Simulation summary

Gd3Si5 in contact with Si(100), with C segregation was studied in r2SCAN with HSE06 band edges (remark: this method failed its lab check; 4f levels left out), where its n-type Schottky barrier equals 0.39 eV and its p-type Schottky barrier equals 0.72 eV. Within r2SCAN, Pd7AsP2 (space group I4/mmm) is found to have a real part ε_1 of the complex permittivity for 633 nm light of -3.3 and an ε_2 at 633 nm of 18. An Al-for-Zr substitution (AlZr) in N2O3Zr3 (space group Cm, #8) (site 2a at 0.72 0 0.87, in the growth that favours it most) was studied in r2SCAN with HSE06 band edges (remark: further charges may be stable), where its defect formation energy at the valence band maximum (q = 0) equals 3.55 eV and its defect formation energy at the valence band maximum (q = -1) equals 4.00 eV. Within SevenNet-l3i5 (machine-learned potential), Ti3FeIrGa3 (space group P-6) is found to have a compression modulus of 121 GPa. Within r2SCAN, ZrRuRhAl (space group F-43m) is found to have a solar energy absorption of an opaque layer of 48 %, a visible light transmittance of a 10 nm film of 30 % and a mean imaginary part of the interband dielectric function from 800 to 2500 nm of 34. Within r2SCANh, AlCdSbTe (space group R3m, #160) (remark: without LO-TO splitting) is found to have a highest optical phonon frequency at Γ of 305 1/cm. Al3Hf3Zn (space group C2/m, #12) was studied in r2SCAN, where its (ρλ)_max (worst transport axis) equals 32.1 ×10⁻¹⁶ Ω m². Cl4MgSc (space group P3m1, #156) was studied in r2SCAN+rVV10, where its E_f equals -2.25 eV/atom. Within r2SCAN+rVV10, CuSb2Y6 (space group P-62m, #189) is found to have a logarithmic volume derivative of the magnetic moment of 0.59 and a hydrostatic bulk modulus of 63.9 GPa. Hole carriers in BaGa2O7Sb2 (space group R32, #155) was studied in r2SCAN + SOC, where its absolute Seebeck coefficient S(T = 300 K) at doping level N = 1e+18 cm⁻³ equals 598 uV/K, its absolute Seebeck coefficient S(T = 300 K) at doping level N = 1e+19 cm⁻³ equals 402 uV/K, its absolute Seebeck coefficient S(T = 300 K) at doping level N = 1e+20 cm⁻³ equals 226 uV/K and its absolute Seebeck coefficient S(T = 300 K) at doping level N = 1e+21 cm⁻³ equals 127 uV/K. Cu2WS4(001) [I-42m] grown on SrBi2Ta2O9(100) [Cmc21] was studied in r2SCAN+rVV10, where its separation work equals 0.31 J m⁻², its d_min (film–substrate) equals 3.00 Å and its interface dipole barrier equals -0.72 eV. Ge3HfPt2 (space group Pm, #6) was studied in PBEsol, where its lowest zone-center optical phonon frequency (negative if imaginary) equals 60.96 1/cm.